1. Al2Au2Dy [P4/nmm]: r2SCAN ε2 at 3 eV excluding the intraband (Drude) term 8.8, ε2 at 5 eV excluding the intraband (Drude) term 7.6
2. CdCu2I4 [P-42m]: r2SCAN+rVV10 shifted to the HSE06 gap long-wavelength refractive index 2.22, high-frequency dielectric constant 4.91, n(589 nm) 2.35, birefringence in the long-wavelength limit 0.009, Δn at 589 nm 0.006, photon energy hν at the 1 per micron onset of direct absorption 2.46 eV
3. Er3NiSi3 [C2/m]: r2SCAN ε2 at 0.5 eV excluding the intraband (Drude) term 46, ε2 at 0.75 eV excluding the intraband (Drude) term 47, ε2 at 1 eV excluding the intraband (Drude) term 27, ε2 at 1.25 eV excluding the intraband (Drude) term 16, ε2 at 1.5 eV excluding the intraband (Drude) term 14, ε2 at 2 eV excluding the intraband (Drude) term 13
4. langasite [P3]: r2SCAN distance to the convex hull 1 meV/atom, crystal binding energy relative to isolated atoms 5.87 eV per atom, mass density 5.73 g/cm^3 [experiment: La3Ga5SiO14 (langasite, P321): density 5.739 g/cm³ (single crystal)]
5. Hg2Mg2NiRh [C2]: HSE06 computed energy band gap 0.00 eV
6. WMoS4 [Amm2], W on Mo's site, in the growth that favours it most: r2SCAN+rVV10 with HSE06 band edges defect formation enthalpy with the Fermi energy at midgap 0.04 eV
7. Bi12O20Ti [I23]: RPBE E_f -1.24 eV per atom
8. Ag2BaGaMg [Imm2]: r2SCAN reflection dip wavelength λ_dip 430 nm, reflectance R(λ_dip) 54 %